First-principles data

2H-BaCoO3 in P63/mmc was studied in r2SCAN meta-GGA (remark: the magnetic order is undecided), where its total spin moment per formula unit equals 1.0 μB.
Within r²SCAN+U, Zn2Fe3VO8 in C2/m is found to have a total spin moment per formula unit of 0.00 μB.
Within r2SCAN meta-GGA, Mn2MoO5 in I41/amd is found to have a total spin moment per formula unit of 0.00 μB.
Within SOGGA, RuPt6Ni in P4/mmm (remark: another spin order may be lower) is found to have a total spin moment per formula unit of 0.78 μB.
Ta3Os in Fm-3m was studied in r2SCAN meta-GGA, where its total spin moment per formula unit equals 0.00 μB.
LiAl(CO3)2 in R-3 was studied in r²SCAN+rVV10, where its total spin moment per formula unit equals 0.00 μB.
Li2AlBO4 in I-4 was studied in r2SCAN meta-GGA, where its total spin moment per formula unit equals 0.00 μB.
BaCeN2 in P6_3/mmc was studied in r2SCAN meta-GGA, where its total spin moment per formula unit equals 0.00 μB.
CaPtH6 in P6_3mc was studied in r2SCAN meta-GGA, where its total spin moment per formula unit equals 0.00 μB.
La2Ru3Ir in R-3m was studied in r2SCAN meta-GGA, where its total spin moment per formula unit equals 0.00 μB.
LaCCl in C2/m was studied in r2SCAN meta-GGA, where its total spin moment per formula unit equals 0.00 μB.
Co2Ti2O7 in Fdd2 was studied in r2SCAN meta-GGA, where its total spin moment per formula unit equals 0.00 μB.
Within r2SCAN meta-GGA, tribarium tungstate (Ba3WO6) in R-3 is found to have a total spin moment per formula unit of 0.00 μB.
Ag4BaS3 in P4/mmm was studied in r²SCAN+rVV10, where its total spin moment per formula unit equals 0.00 μB.
Hf2Pd in I4/mcm was studied in r2SCAN meta-GGA, where its total spin moment per formula unit equals 0.00 μB.
Within r²SCAN+U, Li2FeO3 in Fddd is found to have a total spin moment per formula unit of 0.00 μB.